{"compound": "BaSr2Sb2", "space_group": "P-3m1", "system": "p-type transport", "method": "HSE06 + SOC", "Seebeck coefficient at 300 K and a carrier concentration of 1e+18 cm⁻³ [μV/K]": 488, "Seebeck coefficient at 300 K and a carrier concentration of 1e+19 cm⁻³ [μV/K]": 293, "Seebeck coefficient at 300 K and a carrier concentration of 1e+20 cm⁻³ [μV/K]": 125, "Seebeck coefficient at 300 K and a carrier concentration of 1e+21 cm⁻³ [μV/K]": 68}
{"compound": "Ti2Ni9Zn", "space_group": "P4/mmm", "method": "DFT (r2SCAN)", "absorptive part of the interband relative permittivity at 3 eV": 19, "absorptive part of the interband relative permittivity at 5 eV": 7.5}